Simulation summary

intermetallic BaIrZn2In [P4/mmm]
functional: r2SCAN meta-GGA
permittivity at 633 nm (ε1): 13
permittivity at 633 nm (ε2): 9.1

intermetallic Y2Cu3InGa4 [P-4m2]
functional: r2SCAN meta-GGA
permittivity at 633 nm (ε1): 0.91
permittivity at 633 nm (ε2): 17

intermetallic Ca2Zn7In [P-4m2]
functional: r2SCAN meta-GGA
permittivity at 633 nm (ε1): -12
permittivity at 633 nm (ε2): 13

samarium rhodium silicide SmRh3Si2 [P6/mmm]
functional: r2SCAN meta-GGA
permittivity at 633 nm (ε1): 0.55
permittivity at 633 nm (ε2): 16

intermetallic HfPdPtIn [F-43m]
functional: r2SCAN meta-GGA
permittivity at 633 nm (ε1): -2.7
permittivity at 633 nm (ε2): 7.1

ordered MnGa0.5Al0.5 [Pmmm]
functional: r2SCAN meta-GGA
permittivity at 633 nm (ε1): 1.9
permittivity at 633 nm (ε2): 16

intermetallic Ca5Cu2Ag [I4/mcm]
functional: r2SCAN meta-GGA
permittivity at 633 nm (ε1): -11
permittivity at 633 nm (ε2): 7.3

intermetallic YPt4Ga [Cmcm]
functional: r2SCAN meta-GGA
permittivity at 633 nm (ε1): -3.0
permittivity at 633 nm (ε2): 28